[PBEsol + SOC] ZrTa3C4 in Pm-3m: superconducting gap = 0.87 meV, gap spread = 36 %, London penetration depth = 36 nm, coherence length = 120 nm, Sommerfeld coefficient with phonon enhancement = 9.4 mJ/(K² mol of formula units), states of both spins at Fermi level = 0.30 per eV per atom